First-principles data

Formula & Space group & Functional & Unit-cell volume [Å³] & Number of formula units Z & Volume per atom [Å³] \\
\hline
LiMnPdSi & F-43m & r²SCAN & 216.0 & 4 & 13.50 \\